First-principles data

At the r²SCAN+U level, triclinic Co1 Mg1 O7 P2 [P-1, No. 2] shows an atomic volume of 11.2 A^3/atom.